When Hf2ScCu3Al6 in C2/m is calculated with HSE06, the cell volume (24 atoms) is 389.2 Å³.
When RhGa3P2 in C2/m is calculated with r2SCAN+rVV10, the cell volume is 1739 Å³ and the number of formula units Z is 16.
We ran r2SCAN on Ag3PbF6 in Cmmm and found that its cell volume is 342.0 Å³ and its number of atoms in the cell is 20.
We ran r2SCAN on Nb6Zr2VCr3 in Cmmm and found that its cell volume is 401.7 Å³ and its number of atoms in the cell is 24.
When Ta2Pd2GeSi in Pmc21 is calculated with vdW-DF3-opt1, the cell volume is 183.1 Å³ and the number of formula units Z is 2.
We ran r2SCAN on Ru3Pt3Ga10 in P-4n2 and found that its cell volume (32 atoms) is 488.0 Å³.
We ran r2SCAN on MoIrBe in Pnma and found that its cell volume is 151.0 Å³ and its number of atoms in the cell is 12.
When WGe in P213 is calculated with PBEsol, the cell volume is 121.6 Å³ and the number of formula units Z is 4.
We ran PBEsol on ST12 Si and found that its cell volume is 214.3 Å³, its number of atoms in the cell is 12 and its volume per atom is 17.86 Å³.
When Mg6Si2NF in Fm-3m is calculated with r2SCAN, the cell volume is 619.0 Å³ and the number of formula units Z is 4.
We ran MACE-MPA-0 (machine-learned potential) on ZrTaC2 in P4/nmm and found that its cell volume is 96.62 Å³ and its number of atoms in the cell is 8.
When Sc3Bi2S in C2/m is calculated with BEEF-vdW, the cell volume (12 atoms) is 293.9 Å³ and the volume per atom is 24.49 Å³.